a-Al–Si–O–N (25.4 at.% Al, 16.9 at.% Si, 28.8 at.% O and 28.8 at.% N) was studied in r2SCAN+rVV10 (remark: a learned potential made the glass), where its harmonic specific heat at 500 K equals 0.988 J/g·K and its harmonic specific heat at 600 K equals 1.05 J/g·K.

Within r2SCAN+rVV10, a-GeTeSe (atomic ratio Ge:Te:Se = 26:5:69) (remark: a learned potential made the glass) is found to have a harmonic specific heat at 100 K of 0.212 J/g·K, a harmonic specific heat at 150 K of 0.254 J/g·K, a harmonic specific heat at 200 K of 0.276 J/g·K, a harmonic specific heat at 250 K of 0.288 J/g·K, a harmonic specific heat at 300 K of 0.295 J/g·K and a harmonic specific heat at 400 K of 0.303 J/g·K.